Calculated properties

Calculations on AcSn<sub>2</sub>Br<sub>7</sub> (space group #6) with r²SCAN+rVV10 yield a unit cell volume (20 atoms) of 631.4 Å³.
With GGA-PBEsol, we obtain for LaB<sub>2</sub>C<sub>2</sub> (space group #127) a volume of the conventional unit cell of 113.3 Å³ and a number of formula units Z of 2.
Calculations on Li2ScMnSe4 (space group P2/m) with GGA-PBEsol yield a volume of the unit cell (8 atoms) of 152.3 Å³.
Calculations on ordered In<sub>0.5</sub>Al<sub>0.5</sub>P<sub>0.5</sub>As<sub>0.5</sub> (space group #109) with PET-MAD-S 1.6 (machine-learned potential) yield a unit cell volume of 318.1 Å³, a number of atoms in the cell of 16 and a volume per atom of 19.88 Å³.
With AM05, we obtain for Ruddlesden–Popper Sr<sub>3</sub>Ti<sub>2</sub>O<sub>7</sub> (space group #139) a volume of the conventional unit cell (Z = 2) of 307.0 Å³.
With MACE-MPA-0 (machine-learned potential), we obtain for Cs3In3As2 (space group R-3m) a volume of the unit cell (hexagonal axes, 24 atoms) of 917.7 Å³.
Calculations on CoAuIn (space group #74) with HSE06 hybrid DFT yield a volume of the conventional unit cell of 217.3 Å³ and a number of atoms in the cell of 12.
With DFT-LDA, we obtain for Sr<sub>2</sub>SSe (space group #123) a unit cell volume of 110.2 Å³ and a number of formula units Z of 1.
Calculations on GaO (space group #216) with GGA-PBEsol yield a volume of the conventional unit cell (8 atoms) of 108.0 Å³ and a volume per atom of 13.50 Å³.
With r²SCAN+U+rVV10, we obtain for CuReO<sub>4</sub> (space group #63) a volume of the unit cell of 320.6 Å³ and a number of formula units Z of 4.
With DFT-LDA, we obtain for Ir<sub>2</sub>CuAl (space group #123) a conventional cell volume (Z = 1) of 51.34 Å³.
With GGA-PBEsol, we obtain for W<sub>3</sub>GeSi<sub>5</sub> (space group #8) a volume of the conventional unit cell (18 atoms) of 245.9 Å³.
Calculations on Pb<sub>2</sub>ZrSnO<sub>6</sub> (space group #38) with GGA-PBEsol yield a conventional cell volume (20 atoms) of 281.0 Å³.
Calculations on Mo<sub>6</sub>TlSe<sub>8</sub> (space group #148) with GFN1-xTB (tight binding) yield a volume of the conventional unit cell (hexagonal axes, 45 atoms) of 1034 Å³.
Calculations on WMoRuCo (space group Pmmm) with MACE-MPA-0 (machine-learned potential) yield a conventional cell volume (4 atoms) of 55.97 Å³.
Calculations on FePd3Au (space group Cmcm) with HISS yield a unit cell volume of 309.4 Å³ and a number of formula units Z of 4.
Calculations on SrMgN<sub>2</sub> (space group #194) with r2SCAN meta-GGA yield a volume of the conventional unit cell (8 atoms) of 109.5 Å³.
Calculations on RbTi<sub>3</sub>O<sub>5</sub>N (space group #12) with r²SCAN+rVV10 yield a unit cell volume (40 atoms) of 546.0 Å³.
Calculations on Ca<sub>5</sub>Au (space group #62) with r2SCAN meta-GGA yield a unit-cell volume (Z = 4) of 879.8 Å³.
Calculations on Ba<sub>3</sub>InO<sub>5</sub> (space group #140) with MACE-MPA-0 (machine-learned potential) yield a unit cell volume of 692.4 Å³ and a number of atoms in the cell of 36.
With DFT-LDA, we obtain for AlSCl (space group #11) a conventional cell volume (Z = 2) of 131.0 Å³.
With vdW-DF-cx, we obtain for ScI<sub>4</sub> (space group #2) a cell volume of 420.1 Å³, a number of formula units Z of 2 and a volume per atom of 42.01 Å³.
Calculations on (NO<sub>2</sub>)SbF<sub>6</sub> (space group #65) with r²SCAN+rVV10 yield a volume of the conventional unit cell (Z = 2) of 258.6 Å³.
With r²SCAN+rVV10, we obtain for C<sub>18</sub>H<sub>30</sub>N<sub>8</sub>NiO<sub>10</sub> (space group #2) a cell volume (67 atoms) of 574.9 Å³.